Within DFT-r2SCAN, Mg6Pt2In (space group No. 71) is found to have a CIE 1976 lightness of 90, a redness (a*) of -1, a CIE b* of 6 and a CIELAB chroma C* of 6. Ru5PdGa6 (space group No. 71) was studied in DFT-r2SCAN, where its CIE 1976 lightness equals 71, its redness (a*) equals -4, its CIE b* equals -1 and its CIELAB chroma C* equals 4. Within DFT-r2SCAN, NbVGaC (space group P63mc) is found to have a CIE 1976 lightness of 76, a redness (a*) of -1, a CIE b* of -3 and a CIELAB chroma C* of 3. Within r2SCAN+rVV10, Sr2C2At (space group No. 15) is found to have a CIE 1976 lightness of 44, a redness (a*) of 2, a CIE b* of 5 and a CIELAB chroma C* of 6. Zr6CoPd (space group No. 139) was studied in DFT-r2SCAN, where its CIE 1976 lightness equals 81, its redness (a*) equals 2, its CIE b* equals 4 and its CIELAB chroma C* equals 5. Within DFT-r2SCAN, Ta4BTe5 (space group No. 12) is found to have a CIE 1976 lightness of 69, a redness (a*) of 1, a CIE b* of 1 and a CIELAB chroma C* of 2. Within DFT-r2SCAN, Mn2Ni9Zn (space group P4/mmm) is found to have a CIE 1976 lightness of 82, a redness (a*) of 1, a CIE b* of 1 and a CIELAB chroma C* of 2. FeAgAl2 (space group P4/mmm) was studied in DFT-r2SCAN, where its CIE 1976 lightness equals 73, its redness (a*) equals 6, its CIE b* equals -3 and its CIELAB chroma C* equals 6. CrPt6Sn (space group No. 123) was studied in DFT-r2SCAN, where its CIE 1976 lightness equals 81, its redness (a*) equals 3, its CIE b* equals -3 and its CIELAB chroma C* equals 4. Within DFT-r2SCAN, Lu3Pd4 (space group No. 148) is found to have a CIE 1976 lightness of 74, a redness (a*) of 7, a CIE b* of 5 and a CIELAB chroma C* of 9. Hf3ZrSn2C2 (space group No. 156) was studied in DFT-r2SCAN, where its CIE 1976 lightness equals 74, its redness (a*) equals 1, its CIE b* equals -2 and its CIELAB chroma C* equals 2. Pd2Au3 (space group No. 63) was studied in DFT-r2SCAN, where its CIE 1976 lightness equals 81, its redness (a*) equals 0.00, its CIE b* equals 5 and its CIELAB chroma C* equals 5.